First-principles data

Within r2SCAN, monoclinic Ca2GeP2 (No. 14) is found to have a unit cell volume of 454.6 Å³, a number of formula units Z of 4 and a volume per atom of 22.73 Å³. Within PBE+U, orthorhombic RbV2F7 (No. 65) is found to have a cell volume of 275.8 Å³ and a number of formula units Z of 2. Within r²SCAN+U, triclinic Al8V5O20(PO4)3 (No. 1) is found to have a cell volume (Z = 1) of 821.8 Å³ and a volume per atom of 17.12 Å³. tetragonal CoNiAl2 (No. 123) was studied in EAM (force field), where its cell volume equals 52.75 Å³ and its number of formula units Z equals 1. Within LDA, trigonal PbTiCSe (No. 156) is found to have a unit cell volume (Z = 1) of 78.69 Å³. hexagonal ZrP (P63/mmc) was studied in MS-B86bl, where its cell volume (Z = 4) equals 149.4 Å³. Within revPBE, monoclinic In4GaAlN6 (No. 8) is found to have a cell volume (24 atoms) of 354.2 Å³. Within r2SCAN, orthorhombic Y6Ni2In (No. 71) is found to have a cell volume (36 atoms) of 926.3 Å³. Within PBEsol, orthorhombic Ge3SnO8 (No. 65) is found to have a cell volume V (24 atoms) of 242.3 Å³. In5P4Sb (I-4) was studied in MACE-MPA-0 (machine-learned potential), where its unit cell volume equals 563.3 Å³ and its number of formula units Z equals 2. Within r²SCAN+rVV10, CsSnIBr2 (P4/mmm) is found to have a unit cell volume (Z = 1) of 206.0 Å³ and a volume per atom of 41.20 Å³. Within r2SCAN, hexagonal CaNi3Si2 (No. 191) is found to have a conventional cell volume (Z = 1) of 82.96 Å³. NaVF3 (Imma) was studied in CHGNet 0.3.0 (machine-learned potential), where its unit cell volume equals 265.4 Å³ and its number of atoms in the cell equals 20. orthorhombic CuZn5S5Cl (No. 26) was studied in r²SCAN+rVV10, where its unit cell volume equals 466.1 Å³ and its number of atoms in the cell equals 24. Within HSE06+D3(BJ), rhombohedral CdI2 (No. 166) is found to have a unit cell volume (hexagonal axes) of 614.3 Å³ and a number of atoms in the cell of 18. ZnSnN2 (P3m1) was studied in PET-OMat-S (machine-learned potential), where its unit cell volume (Z = 1) equals 56.17 Å³. Within r2SCAN, orthorhombic LaCoGe3 (No. 65) is found to have a unit-cell volume (Z = 4) of 388.6 Å³ and a volume per atom of 19.43 Å³. Within r²SCAN+U+rVV10, tetragonal TiNbV2O9F (No. 85) is found to have a cell volume (28 atoms) of 346.6 Å³ and a volume per atom of 12.38 Å³. Within PBE, monoclinic LaSc2AlN4 (No. 10) is found to have a conventional cell volume (Z = 1) of 103.3 Å³. Within revTPSS, tetragonal MgLa (No. 129) is found to have a cell volume of 118.5 Å³ and a number of atoms in the cell of 4. orthorhombic Cu3ScO6 (No. 65) was studied in r2SCAN, where its unit-cell volume equals 202.8 Å³, its number of formula units Z equals 2 and its volume per atom equals 10.14 Å³. Within SevenNet-l3i5 (machine-learned potential), orthorhombic V4Pd (No. 69) is found to have a cell volume V of 277.0 Å³ and a number of formula units Z of 4. Within r²SCAN+D3(BJ), Sr2AgSb (Fm-3m) is found to have a unit cell volume (16 atoms) of 489.0 Å³ and a volume per atom of 30.56 Å³. tetragonal InPd6Te (No. 123) was studied in r2SCAN, where its unit cell volume (Z = 1) equals 130.4 Å³. Within PBEsol, monoclinic TiV11Ga3Si (No. 8) is found to have a conventional cell volume of 424.0 Å³ and a number of formula units Z of 2. Within LDA, VSn3Se8 (P-3m1) is found to have a volume of the conventional unit cell of 280.4 Å³ and a number of formula units Z of 1. Within r2SCAN, orthorhombic Fe2Co3Si (No. 65) is found to have a unit-cell volume (Z = 2) of 133.9 Å³. Within optB88-vdW, hexagonal HfSeTe (No. 186) is found to have a unit cell volume (6 atoms) of 174.6 Å³. KTaO3 (Pm-3m) was studied in BLYP, where its volume of the conventional unit cell equals 67.17 Å³ and its number of atoms in the cell equals 5. Cd2NF (I41/amd) was studied in r²SCAN+rVV10, where its volume of the conventional unit cell (Z = 4) equals 228.0 Å³. tetragonal Be4ThN4 (No. 97) was studied in r2SCAN, where its conventional cell volume equals 200.7 Å³, its number of formula units Z equals 2 and its volume per atom equals 11.15 Å³. monoclinic Zn3BeO4 (No. 8) was studied in HSE06, where its conventional cell volume equals 168.6 Å³ and its number of atoms in the cell equals 16.